First-principles data

bilayer with InSe on top of WSe2 / r2SCAN+rVV10 with HSE06 band edges (remark: this method failed a lab check: barrier for holes) / valence band offset Ev(WSe2) − Ev(InSe) 1.190 eV
bilayer with SnS2 on top of antimonene / r2SCAN+rVV10 with HSE06 band edges (remark: unreliable, as it has next to no gap; this method failed a lab check: barrier for holes) / valence band offset Ev(antimonene) − Ev(SnS2) 2.43 eV
bilayer with WS2 on top of SbI3 / r2SCAN+rVV10 with HSE06 band edges (remark: this method failed a lab check: barrier for holes) / valence band offset Ev(SbI3) − Ev(WS2) -0.603 eV
CaFI on CdI2 / r2SCAN+rVV10 with HSE06 band edges (remark: this method failed a lab check: barrier for holes) / valence band offset Ev(CdI2) − Ev(CaFI) 0.371 eV
PbO on PtS2 / r2SCAN+rVV10 with HSE06 band edges (remark: this method failed a lab check: barrier for holes) / valence band offset Ev(PtS2) − Ev(PbO) -1.10 eV
HgI2 on PdSe2 / r2SCAN+rVV10 with HSE06 band edges (remark: this method failed a lab check: barrier for holes) / valence band offset Ev(PdSe2) − Ev(HgI2) 0.499 eV
BiITe on HgI2 / r2SCAN+rVV10 with HSE06 band edges (remark: this method failed a lab check: barrier for holes) / valence band offset Ev(HgI2) − Ev(BiITe) -0.648 eV
bilayer with WSSe on top of TeO2 / r2SCAN+rVV10 with HSE06 band edges (remark: this method failed a lab check: barrier for holes) / valence band offset Ev(TeO2) − Ev(WSSe) -1.412 eV
bilayer with WTeSe on top of WSeS / r2SCAN+rVV10 with HSE06 band edges (remark: this method failed a lab check: barrier for holes) / valence band offset Ev(WSeS) − Ev(WTeSe) -0.488 eV
bilayer with PbI2 on top of Sb2Te3 / r2SCAN+rVV10 with HSE06 band edges (remark: this method failed a lab check: barrier for holes) / valence band offset Ev(Sb2Te3) − Ev(PbI2) 1.639 eV
bilayer with Bi2Te2Se on top of MoTe2 / r2SCAN+rVV10 with HSE06 band edges (remark: unreliable, as it has next to no gap; this method failed a lab check: barrier for holes) / valence band offset Ev(MoTe2) − Ev(Bi2Te2Se) 0.508 eV
CF on HfS3 / r2SCAN+rVV10 with HSE06 band edges (remark: this method failed a lab check: barrier for holes) / valence band offset Ev(HfS3) − Ev(CF) 2.49 eV
bilayer with PtTeS on top of MoxW1−xS2 (x = 0.75) / r2SCAN+rVV10 with HSE06 band edges (remark: this method failed a lab check: barrier for holes) / valence band offset Ev(Mo0.75W0.25S2) − Ev(PtTeS) 0.282 eV